With r²SCAN+rVV10, we obtain for trigonal RbKHgZnAs2 (space group P3m1) an Im ε_inter at ħω = 0.5 eV of 5.4, an Im ε_inter at ħω = 0.75 eV of 6.4, an Im ε_inter at ħω = 1 eV of 6.6, an Im ε_inter at ħω = 1.25 eV of 5.3, an Im ε_inter at ħω = 1.5 eV of 4.4 and an Im ε_inter at ħω = 2 eV of 3.6.

With r2SCAN meta-GGA, we obtain for monoclinic MgPd4Ag (space group C2/m) an Im ε_inter at ħω = 3 eV of 11 and an Im ε_inter at ħω = 5 eV of 4.5.